[r2SCAN meta-GGA] AgCuSe [Cm]: volume of the unit cell (Z = 4) = 244.1 Å³, volume per atom = 20.34 Å³
[PET-OMAD-S (machine-learned potential)] Ta2TiC3 [Immm]: unit cell volume = 127.2 Å³, number of formula units Z = 2, volume per atom = 10.60 Å³